Formula, Space group, Theory, Unit cell volume [Å³], Number of atoms in the cell
C4 Ce2 F1 Na3 O12, P6_3/mmc, DFT-PBEsol, 499.7, 44